When Ti2MoCN2 (space group I4mm) is calculated with PET-OMat-S (machine-learned potential), the lowest Γ-point phonon frequency excluding acoustic modes (imaginary reported as negative) is 124.0 cm-1.